Computed values

| formula | symmetry | case | functional | remark | binding energy E_b of the defect pair (negative for attraction) [eV] |
|---|---|---|---|---|---|
| YIn7P8 | P4/mmm | large pair separation | DFT (PBEsol) | doubtful | 0.013 |
| Mg2FeCu7In2 | P21 | middle pair | DFT (PBEsol) | doubtful | -0.076 |